First-principles data

Calculations on Sr2Pt2Al in C2/c with r2SCAN meta-GGA yield a distance to the convex hull of 0.0 meV atom⁻¹, a cohesive energy of 4.68 eV per atom, a D(E<sub>F</sub>) of 0.27 per eV per atom, a γ<sub>band</sub> of 3.15 mJ/(mol K²), a D<sub>calc</sub> of 8.28 g/cm^3 and an E<sub>form</sub> (SOC) of -0.941 eV per atom. With r2SCAN meta-GGA, we obtain for BiTiS<sub>2</sub> in R-3m, #166 a distance to the convex hull of 35 meV atom⁻¹, a cohesive energy of 4.31 eV per atom, a D(E<sub>F</sub>) of 0.55 per eV per atom, a γ<sub>band</sub> of 5.16 mJ/(mol K²), a D<sub>calc</sub> of 6.07 g/cm^3 and an E<sub>form</sub> (SOC) of -1.092 eV per atom. With PBEsol+DMFT, we obtain for Nb2PtAl3 in Cmmm an electronic specific heat coefficient C<sub>el</sub>/T of 4.590 mJ/(mol K²). With r2SCAN meta-GGA, we obtain for HfPdPt<sub>2</sub> in P4/mmm, #123 a distance to the convex hull of 0.0 meV atom⁻¹, a cohesive energy of 6.53 eV per atom, a D(E<sub>F</sub>) of 0.08 per eV per atom, a γ<sub>band</sub> of 0.80 mJ/(mol K²), a D<sub>calc</sub> of 17.55 g/cm^3 and an E<sub>form</sub> (SOC) of -1.060 eV per atom.